Simulation summary

Y$_{3}$C$_{2}$Sb (P6$_{3}$/mmc, hexagonal)
functional: r²SCAN
density of states at the Fermi level: 0.54 per eV per atom

Na$_{2}$CeSnBr$_{8}$ (P2/m, monoclinic)
functional: r²SCAN+rVV10
density of states at the Fermi level: 0.71 per eV per atom

Ti$_{4}$Ni$_{5}$Cu (P4/mmm, tetragonal)
functional: r²SCAN
density of states at the Fermi level: 0.78 per eV per atom

SnBi$_{2}$Se (P2$_{1}$/m, monoclinic)
functional: r²SCAN+rVV10
density of states at the Fermi level: 0.20 per eV per atom

Ca$_{2}$NiRh$_{3}$Sb$_{4}$ (P$\bar{4}$m2, tetragonal)
functional: r²SCAN
density of states at the Fermi level: 0.55 per eV per atom

La$_{2}$Pd$_{9}$Ag (P4/mmm, tetragonal)
functional: r²SCAN
density of states at the Fermi level: 0.66 per eV per atom

NiPdSi2 (P21/m)
functional: r²SCAN
density of states at the Fermi level: 0.32 per eV per atom

AgAu$_{5}$Zn$_{2}$ (Pbam, orthorhombic)
functional: r²SCAN
density of states at the Fermi level: 0.28 per eV per atom

Zr$_{2}$Ni$_{2}$Cu (Immm, orthorhombic)
functional: r²SCAN
density of states at the Fermi level: 0.75 per eV per atom

La$_{2}$IrSi$_{3}$ (Fmmm, orthorhombic)
functional: r²SCAN
density of states at the Fermi level: 0.30 per eV per atom

BaPt2Sn2 (P21/m)
functional: r²SCAN
density of states at the Fermi level: 0.43 per eV per atom

Co$_{3}$TeO$_{8}$ (R$\bar{3}$m, rhombohedral)
functional: r²SCAN+U+rVV10
density of states at the Fermi level: 0.039 per eV per atom

Ca$_{3}$Pd$_{2}$In$_{3}$ (P$\bar{6}$2m, hexagonal)
functional: r²SCAN
density of states at the Fermi level: 0.48 per eV per atom

Zr3Zn3Ga (Imm2)
functional: r²SCAN
density of states at the Fermi level: 0.66 per eV per atom

K2Mn3(AsO4)3 (C2/c)
functional: r²SCAN+U
density of states at the Fermi level: 0.050 per eV per atom

Sc4In3Al (P4/mmm)
functional: r²SCAN
density of states at the Fermi level: 0.54 per eV per atom

Sr$_{3}$Zn$_{4}$Sn$_{4}$ (Immm, orthorhombic)
functional: r²SCAN
density of states at the Fermi level: 0.26 per eV per atom

TiNi$_{7}$Sb$_{2}$As$_{2}$ (I4/mmm, tetragonal)
functional: r²SCAN
density of states at the Fermi level: 0.39 per eV per atom

Ni$_{7}$Pt$_{4}$Ge (Cm, monoclinic)
functional: r²SCAN
density of states at the Fermi level: 0.78 per eV per atom

Ca2Au (C2/m)
functional: r²SCAN
density of states at the Fermi level: 0.73 per eV per atom

Sr$_{2}$Pd$_{6}$Bi (C2/m, monoclinic)
functional: r²SCAN
density of states at the Fermi level: 0.51 per eV per atom

Sc$_{2}$FeRh$_{5}$ (Pbam, orthorhombic)
functional: r²SCAN
density of states at the Fermi level: 0.72 per eV per atom

CuPdOSe (P4/nmm)
functional: r²SCAN
density of states at the Fermi level: 0.36 per eV per atom

Sr$_{2}$Pt$_{6}$BAs (I4mm, tetragonal)
functional: r²SCAN
density of states at the Fermi level: 0.17 per eV per atom